DFT results

r²SCAN gives CaAg$_{4}$Au$_{4}$ (space group I4/mmm, No. 139) a calculated band gap of 0.00 eV. r²SCAN+U predicts that BiCoF$_{6}$ (space group P$\bar{1}$, No. 2) has a maximum spin moment within an atomic sphere of 3.15 μ_B. r²SCAN+rVV10 gives SrZnSb (space group C2/m, No. 12) a conduction-band effective mass of 0.40 mₑ. r²SCAN predicts that Ca$_{2}$Ni$_{3}$CuSi$_{4}$ (space group P$\bar{4}$m2, No. 115) has an absorptive part of the interband relative permittivity at 3 eV of 7.3 and an absorptive part of the interband relative permittivity at 5 eV of 7.5. r²SCAN gives La4PtO7 (space group C2/m) an elastic tensor component C$_{44}$ of 38.4 GPa, an elastic tensor component C$_{55}$ of 57.9 GPa, an elastic tensor component C$_{66}$ of 77.8 GPa, an elastic tensor component C$_{15}$ of -6.6 GPa, an elastic tensor component C$_{25}$ of -5.6 GPa and an elastic tensor component C$_{35}$ of 16.5 GPa. r²SCAN predicts that Sc$_{2}$Pd$_{3}$Si$_{5}$ (space group Ibam, No. 72) has a L* (CIELAB colour) of 77, an a* (CIELAB colour) of 1, a color parameter b* of 1 and a C*$_{ab}$ of 1. r²SCAN+rVV10 shifted to the HSE06 gap gives Tl5BrCl4 (space group R-3m) a long-wavelength index of refraction of 2.12, a clamped-ion dielectric permittivity ε(∞) of 4.49, a n at 589 nm of 2.22, a long-wavelength Δn of 0.002, a Δn(589 nm) of 0.003 and an Abbe number (ν$_{d}$) of 13. MACE-MPA-0 (machine-learned potential) predicts that RbAlIn$_{2}$I$_{6}$ (space group R3, No. 146) has a lowest zone-center optical phonon frequency (negative if imaginary) of 17.33 cm^-1. r²SCAN predicts that a Hf$_{3}$NbO(1 1 1) slab (space group Pm$\bar{3}$m, No. 221) (outermost layer a half-occupied layer of O, subsurface Hf$_{3}$Nb) has an electron work function of 4.31 eV. r²SCAN predicts that BaSrCaMg (space group Pm) (2 + 2 superlattice) has a calculated band gap of 0.00 eV. r²SCAN predicts that Rb$_{5}$TlF$_{6}$ (space group C2/m, No. 12) has an electron effective mass m$_{e}$* at 19° from the (001) normal of 1.1 mₑ, an electron mass 19° off the a-axis of 1.4 mₑ and an electron effective mass along [010] of 1.6 mₑ. r²SCAN gives rock-salt aluminum nitride a bulk modulus of 276 GPa. Experimentally, AlN (Fm-3m) has a bulk modulus of 221 GPa (rock-salt, high-pressure phase, zero-pressure value, energy-dispersive XRD). r²SCAN predicts that V$_{6}$PtAu (space group Pm$\bar{3}$, No. 200) has a Fermi-level density of states g(E$_{F}$) in the presence of SOC of 0.86 per eV per atom. r²SCAN gives TaCoAs (space group Pnma, No. 62) an As 4p electron count per atom (filled states) of 3.7 and an occupied As 4p band centre relative to E$_{F}$ of -5.89 eV. r²SCAN+rVV10 predicts that BaPtAgBi$_{2}$ (space group P4/nmm, No. 129) has a Drude plasma frequency of 3.51 eV, a root mean square (RMS) electron velocity on the Fermi surface of 6.91 ×10⁵ m/s, an interconnect figure of merit ρλ of 28.5 ×10⁻¹⁶ Ω m², a lowest plasma frequency ω$_{p}$ of 2.49 eV, a highest plasma frequency ω$_{p}$ in any direction of 3.93 eV and a best-axis ρλ of 23.2 ×10⁻¹⁶ Ω m². r²SCAN+U gives CaMg$_{14}$CoO$_{16}$ (space group P4/mmm, No. 123) (at T = 300 K) a cubic-to-harmonic force ratio in percent at classical thermal displacements of 13 and a % of heat-carrying phonon scattering from 4ph processes of 5.